DFT results

orthorhombic Sc₄HfAs₅ (Immm) was studied in r2SCAN, where its resistivity–mean free path product along the worst axis equals 40.6 ×10⁻¹⁶ Ω m². Within r2SCAN+rVV10, Ag2SiSe3 (Cc) is found to have an effective electron mass at 7° to the c direction of 0.18 mₑ, an electron effective mass along [010] of 0.23 mₑ and an electron effective mass at 7° from the normal to the bc plane of 0.30 mₑ. Pb2NbTaO6 (P4/mmm) (at 12 GPa) was studied in r2SCAN-L, where its density of states N(E) averaged over approximately E_F ± 0.2 eV equals 0.407 states/eV per atom. Within vdW-DF3-opt2, orthorhombic Sn₃CdO₄ (Amm2) is found to have a density of states N(E) averaged over approximately E_F ± 0.2 eV of 0.049 states/eV per atom. Conduction electrons in hexagonal K₃ScSi₂O₇ (P6₃/mmc) was studied in r2SCAN with spin–orbit coupling, where its Seebeck coefficient at room temperature and a carrier concentration of 1e+18 cm⁻³ equals -433 μV/K, its Seebeck coefficient at room temperature and a carrier concentration of 1e+19 cm⁻³ equals -239 μV/K, its Seebeck coefficient at room temperature and a carrier concentration of 1e+20 cm⁻³ equals -88 μV/K and its Seebeck coefficient at room temperature and a carrier concentration of 1e+21 cm⁻³ equals -21 μV/K. A N substitutional on S in bismuthinite (Bi₂S₃) (Pnma) (Wyckoff 4c, x = 0.21, y = 0.25, z = 0.31, in the chemical potential limit that most favors the defect) was studied in r2SCAN+rVV10 with HSE06 band edges, where its defect formation enthalpy with the Fermi energy at midgap equals 2.90 eV. A (0 0 1) slab of orthorhombic Pd₂S₃ (Pmmn) was studied in r2SCAN+rVV10, where its surface energy equals 0.13 J/m^2. Within r2SCAN+rVV10, Fm-3m Pb(111) on Fm-3m SrS(100) (remark: this method failed a lab check: work of separation) is found to have a work of separation of 0.487 J/m^2. Within r2SCAN, Ca2CuO2F2 (I4/mmm) (remark: without LO-TO splitting) is found to have a top zone-centre optical mode of 692 cm-1. hexagonal LaGeAl (P6̄m2) was studied in PET-OMat-S (machine-learned potential), where its formation energy equals -0.71 eV atom⁻¹. Li4CrTaO6 (C2) was studied in HSE06, where its largest absolute integrated magnetization in any Cr atomic sphere equals 2.44 Bohr magnetons. Within r2SCAN, trigonal LiGaSnF₆ (P312) is found to have a bulk-to-shear modulus ratio of 2.91, a longitudinal sound velocity v_L of 4.69 km/s, a transverse elastic wave velocity v_t of 2.28 km/s, a v_m of 2.56 km/s, a Debye temperature θ_D of 323 K and a minimum lattice contribution to the thermal conductivity of 0.93 W/(m K). Within PET-OMAD-S+D3(BJ) (machine-learned potential), monoclinic C₇H₁₀O₅ (P2₁) (at 6 GPa) is found to have a lowest ω_opt(Γ) (< 0 if imaginary) of 60.31 cm-1. orthorhombic Mg₂FeAl₃O₈ (Imm2) was studied in r2SCAN+U, where its volumetric mass density equals 3.88 g/cc and its decomposition energy (negative if stable) equals 41 meV atom⁻¹. Within r2SCAN, orthorhombic Sr₂F₅ (Ibam) is found to have an avg. Bader vol. (Sr) of 15.5 Å3 and an avg. Bader vol. (F) of 13.4 Å3. monoclinic C₁₀H₁₂BrNO₃S (P2₁) was studied in r2SCAN+rVV10, where its formation energy relative to the convex hull equals 282 meV atom⁻¹, its atomisation energy per atom equals 4.61 eV atom⁻¹ and its volumetric mass density equals 1.80 g/cc. Within r2SCAN+rVV10, monoclinic C₁₉H₁₃Br₂N₃O₂ (C2/c) is found to have a closest H–N contact distance of 1.02 angstrom, a closest C–H contact distance of 1.08 angstrom, a closest C–O contact distance of 1.23 angstrom, a closest C–N contact distance of 1.33 angstrom, a nearest-neighbour spacing d(C–C) of 1.39 angstrom and a closest C–Br contact distance of 1.90 angstrom. rhombohedral ordered Ba₀.₈Sr₀.₂O (R3̄m) was studied in r2SCAN+rVV10, where its magnetization M equals 0.00 μ_B/atom. rhombohedral Pt₃AlO₈ (R3̄m) was studied in r2SCAN+rVV10, where its log-log slope of magnetic moment versus volume equals 0.06 and its bulk modulus under hydrostatic loading equals 53.3 GPa. Within r2SCAN, Fe6Ge5 (C2/m) (at 300 K) is found to have a cutoff frequency for 50% of the phonon heat transport in 100 nm grains of 65 cm-1 and a cutoff frequency for 90% of the phonon heat transport in 100 nm grains of 186 cm-1. Within r2SCAN+U shifted to the HSE06 gap, monoclinic Ba₃Ti₂₀O₄₀ (C2/m) is found to have a n_∞ of 2.51, an electronic dielectric constant of 6.29, an optical birefringence (λ → ∞) of 0.751, a birefringence Δn at 589 nm of 1.685, a lowest photon energy with direct absorption coefficient α_dir ≥ 1 μm⁻¹ of 1.32 eV and a calculated absorption onset energy minus bandgap of 0.02 eV. Within MS1, trigonal LaHfSbO₆ (P312) (under biaxial strain of +1% in the (112̄0) plane) is found to have a median optical transition energy E_med of 9.056 eV, a strain energy of 1.513 meV atom⁻¹ and an average in-plane stress (tensile positive) of 1.897 GPa. Within r2SCAN, Hf4IrAg (P4/mmm) is found to have a bulk modulus B_0 of 143 GPa. Within r2SCAN+D3(BJ), trigonal ordered In₀.₇₅Ga₀.₂₅Te (P3m1) is found to have a hole conductivity effective mass (directional harmonic mean) of 0.181 mₑ. monoclinic CuMgP₂O₇ (C2) was studied in r2SCAN, where its valence-band hole effective mass at an angle of 2° to a equals 10 mₑ, its b-axis hole mass m_h,b equals 12 mₑ and its hole effective mass m_h* at 2° from the (001) normal equals 44 mₑ. Within PET-OMat-S (machine-learned potential), rhombohedral InB₄N₂As₃ (R3m) (remark: doubtful: it includes the strain energy of another functional's geometry) is found to have a formation energy of 0.15 eV atom⁻¹. monoclinic ordered NiGe₀.₇₅Si₀.₂₅ (P2₁/m) (300 K) was studied in r2SCAN (remark: metallic, and in good metals electrons carry most of the heat; the lattice part leaves out scattering by electrons, so may be too high), where its electronic thermal conductivity at room temperature from the Wiedemann–Franz law (PBEsol) equals 69 W/(m K), its phonon thermal conductivity (κ_ph) equals 6.1 W/(m K), its κ_L (isotopically pure) equals 6.2 W/(m K), its lattice thermal conductivity including grain-boundary scattering (100 nm grains) equals 4.3 W/(m K), its lattice component of thermal diffusivity equals 2.1 mm²/s, its isochoric volumetric heat capacity equals 2.94 MJ/(m³ K) and its heat-capacity-weighted anharmonic phonon linewidth as a percentage of frequency equals 1.3. Within r2SCAN, orthorhombic BaB₅O₇F₃ (Cmc2₁) is found to have an electric field gradient (EFG) V_zz at barium nuclei of 8.26 ×10²¹ V/m², an EFG asymmetry parameter η at the Ba site of 0.14, a magnitude of the Ba quadrupole coupling constant of 47.2 MHz and a highest Ba NQR frequency of 23.7 MHz. monoclinic NaSr₂PuO₆ (P2₁/c) was studied in r2SCAN, where its lattice vibrational free energy at 50 K equals 54 meV atom⁻¹, its lattice vibrational free energy at 100 K equals 51 meV atom⁻¹, its lattice vibrational free energy at 200 K equals 39 meV atom⁻¹, its lattice vibrational free energy at 298 K equals 18 meV atom⁻¹, its lattice vibrational free energy at 600 K equals -86 meV atom⁻¹ and its lattice vibrational free energy at 1000 K equals -279 meV atom⁻¹. Pu3GeC (P63/mmc) was studied in r2SCAN, where its ε″ (interband, 3 eV) equals 14 and its ε″ (interband, 5 eV) equals 9.4. tetragonal Pt₂CuIn (I4/mmm) was studied in PBEsol, where its formation energy equals -0.37 eV atom⁻¹. Within PET-MAD-S 1.6 (machine-learned potential), ScNaSSe (R3m) (remark: without LO-TO splitting) is found to have a top zone-centre optical mode of 329 cm-1.